Computed values

| compound | space group | theory | result |
|---|---|---|---|
| EuPdCu4 | #187 | r²SCAN | volume of the conventional unit cell (6 atoms) 94.74 Å³ |
| Y2V2Fe15 | #166 | r²SCAN | unit-cell volume (hexagonal axes) 795.1 Å³; number of atoms in the cell 57; volume per atom 13.95 Å³ |